{"formula": "GaO9P3", "sg": "P-6c2, #188", "xc": "DFT-r2SCAN", "total magnetic moment per formula unit [μB]": 0.00}
{"formula": "Mg2MoO4", "sg": "P4122", "xc": "r2SCAN+U", "total spin moment per formula unit [μB]": 0.00}
{"formula": "B2CuO4", "sg": "I-42d, #122", "xc": "DFT-HSE06", "net moment [μB/formula unit]": 0.67}
{"formula": "InNbO3", "sg": "Fd-3m, #227", "xc": "DFT-r2SCAN", "magnetic moment [μB per formula unit]": 0.00}
{"formula": "CoFe7", "sg": "Immm, #71", "xc": "DFT-PBEsol", "total magnetic moment per formula unit [μB]": 17.65}
{"formula": "BLa3N3", "sg": "P4/mmm, #123", "xc": "DFT-PBEsol", "total moment μ_tot [μB per formula unit]": 0.00}
{"formula": "LaScNiP2", "sg": "P-3m1", "xc": "DFT-r2SCAN", "total magnetic moment [μB/formula unit]": 0.00}
{"formula": "CoZn3", "sg": "P63/mmc, #194", "xc": "r2SCAN+rVV10", "total magnetic moment [μB per formula unit]": 0.00}
{"formula": "FeIK2O6", "sg": "R-3m, #166", "xc": "r2SCAN+U", "total magnetic moment [μB per formula unit]": 0.00}
{"formula": "Mg2O7Zn5", "sg": "P21, #4", "xc": "DFT-HSE06", "magnetic moment [μB/formula unit]": 0.00}
{"formula": "HgAu2GeTe4", "sg": "I222", "xc": "r2SCAN+rVV10", "total magnetic moment per formula unit [Bohr magnetons]": 0.00}
{"formula": "C11Sc4Ti9", "sg": "C2/m, #12", "xc": "DFT-r2SCAN", "magnetic moment per formula unit [μB]": 1.02}
{"formula": "CoLi2O4Rb2", "sg": "P-1, #2", "xc": "r2SCAN+U", "total magnetic moment [μB/formula unit]": 0.00}
{"formula": "Mg6S8Zr", "sg": "Fm-3m, #225", "xc": "DFT-r2SCAN", "total spin moment [μB per formula unit]": 0.00}
{"formula": "iron pyrite (FeS2)", "xc": "BEEF-vdW", "magnetic moment [μB/formula unit]": 0.00}
{"formula": "BrO3Rb", "sg": "R3m, #160", "xc": "r2SCAN+rVV10", "magnetic moment [μB/formula unit]": 0.00}
{"formula": "Cl12FeRb4Sb", "sg": "P4/mmm, #123", "xc": "DFT (LDA)", "remark": "other calculations of this phase find no net moment", "magnetic moment [μB/formula unit]": 4.93}
{"formula": "F6PbZn", "sg": "R-3, #148", "xc": "r2SCAN+rVV10", "total magnetic moment [μB/formula unit]": 0.00}
{"formula": "Ge2P2Zn", "sg": "C2, #5", "xc": "r2SCAN+rVV10", "net moment per formula unit [μB]": 0.00}
{"formula": "Co3NiCu2Sn2", "sg": "Fmmm", "xc": "rVV10", "remark": "another spin order may be lower", "magnetic moment per formula unit [μB]": 1.17}
{"formula": "Pd2CoNiO4", "sg": "C2/m", "xc": "DFT-PBEsol", "remark": "another spin order may be lower", "total spin moment [μB per formula unit]": 0.82}
{"formula": "EuF6NaRb2", "sg": "I4/m, #87", "xc": "DFT-r2SCAN", "net moment [μB/formula unit]": 6.0}
{"formula": "Ni4Ag5", "sg": "I4/mmm", "xc": "DFT-HSE06", "remark": "another spin order may be lower", "magnetic moment [μB/formula unit]": 2.88}
{"formula": "scheelite-type F4LiSc", "xc": "DFT-r2SCAN", "total magnetic moment per formula unit [μB]": 0.00}